First-principles data

Ni₂RhCu₅ in Pbam, #55 | DFT-r2SCAN | average Bader volume of Ni 11.2 Å³ | average Bader volume of Rh 14.9 Å³ | average Bader volume of Cu 11.0 Å³
Sc3RhB7 in Cmcm | DFT-r2SCAN | average Bader volume of Sc 9.9 Å³ | average Bader volume of Rh 13.7 Å³ | average Bader volume of B 9.8 Å³